CaRhF₅ (space group C2/c)
functional: DFT (r2SCAN)
d_NN(Rh–F): 1.96 Å
d_NN(Ca–F): 2.19 Å

ScInGe₂O₇ (space group C2/m), random solid solution
functional: DFT (r2SCAN)
enthalpy of mixing: 0.3 meV atom⁻¹
Ω (regular solution model): 0.007 eV per shared site
mass per unit volume: 4.96 g/cm^3
volume in excess of the Vegard's law prediction: -0.2 %